Calculated properties

MgSnZn2O4 (Cm) was studied in DFT-HSE06, where its calculated maximum gap around the Fermi energy equals 2.343 eV and its calculated energy of the lowest unoccupied state relative to the highest occupied state equals 2.343 eV.